First-principles data

[r2SCAN] monoclinic sodium metathioantimonite, (001)-oriented surface, NaSbS₂ termination above NaSbS₂: surface energy = 0.23 J/m²
[r2SCAN] 10H-zinc(II) sulfide (space group P6₃mc), (11-21)-oriented surface: surface energy = 0.62 J/m²
[r2SCAN] Ti₄SiC₂ (space group Cmcm), (010)-oriented surface: surface energy = 2.31 J/m²
[r2SCAN+rVV10] CuCd2AlTe4 (space group I-42m), (102) surface: surface energy = 0.45 J/m²
[r2SCAN] Ti₂Pd₂InBi (space group I-42d), (001)-oriented surface, a half-occupied layer of Pd termination above Ti₂InBi: surface energy = 1.50 J/m²
[r2SCAN+rVV10] VSe₂I₂ (space group C2/m), (001)-oriented surface: surface energy = 0.12 J/m²
[r2SCAN] yttrium hypocarbide electride (space group R-3m), (11-20)-oriented surface, thickness t = 5.3 Å: surface energy = 1.50 J/m²
[r2SCAN] SrIr₂Ge₂ (space group I4/mmm), (001)-oriented surface, a half-occupied layer of Sr termination above Ge: surface energy = 0.95 J/m²
[r2SCAN+U+rVV10] Ti₃SnO₈ (space group Cmmm), (110)-oriented surface: surface energy = 1.33 J/m²
[PBEsol] La₃ZrO (space group Pm-3m), (100)-oriented surface: surface energy = 0.98 J/m²
[r2SCAN] LaAu₂GaSn (space group P4/nmm), (101)-oriented surface, a half-occupied layer of La termination above AuGa: surface energy = 1.00 J/m²
[LDA] NbNi₂ (space group I4/mmm), (001)-oriented surface, thickness t = 11.7 Å (remark: doubtful: it includes the strain energy of another functional's geometry): surface energy = 2.81 J/m²
[r2SCAN+rVV10] Zr₆CoAs₂ (space group P-62m), (11-21)-oriented surface, NSP calculation: surface energy = 1.97 J/m²
[r2SCAN] Fe₁₃Rh₃ (space group P4/mmm), (100)-oriented surface: surface energy = 2.56 J/m²
[r2SCAN] NiAs-type aluminium phosphide, (10-10)-oriented surface, P termination above 2 Al: surface energy = 1.18 J/m²
[r2SCAN+rVV10] KCuTeO5 (space group P21/m), (010) surface (remark: perhaps lowered by a distortion): surface energy = 0.73 J/m²
[r2SCAN+rVV10] BiIn₂GaS₆ (space group P2₁/m), (20-1)-oriented surface, S termination above BiS: surface energy = 0.38 J/m²
[PET-MAD-S 1.6 (machine-learned potential)] ScAuZnAl (space group F-43m), (110)-oriented surface, thickness t = 6.8 Å: surface energy = 1.09 J/m²
[PBEsol] CsCl-type OsAl, (310)-oriented surface: surface energy = 2.91 J/m²
[HSE06] molybdenum sesquioxide (Mo₂O₃) (space group R-3c), (10-11)-oriented surface, thickness t = 9.7 Å (remark: doubtful: it includes the strain energy of another functional's geometry): surface energy = 2.35 J/m²
[r2SCAN] germanium-III, (201)-oriented surface (remark: may be polar): surface energy = 0.89 J/m² [lab value: Ge (Fd-3m): surface energy = 1.06 J/m² ({111} implied)]
[r2SCAN] V₄MnFe₃ (space group P-4m2), (221)-oriented surface: surface energy = 2.58 J/m²
[r2SCAN] TbPd₂Si₂ (space group I4/mmm), (101)-oriented surface, a half-occupied layer of Tb termination above Pd: surface energy = 1.67 J/m²
[r2SCAN] Ti2MoFe6 (space group I41/amd), (211) surface: surface energy = 2.69 J/m²